Simulation summary

r2SCAN+rVV10 predicts that CoHF$_3$ (No. 14) has a unit cell volume of 204.8 Å³ and a number of formula units Z of 4.
DFT-PBEsol gives K2CuNbS4 (Fddd) a unit-cell volume (Z = 8) of 1631 Å³ and a volume per atom of 25.49 Å³.